Computed values

Formula; Symmetry; Case; Method; Longest distance from Cs to its first shell of neighbours [Å]; Strain normal to the (010) plane [%]
Cs2CdS2; Ibam; +0.8% biaxial strain in the (010) plane; r²SCAN; 4.181; -0.581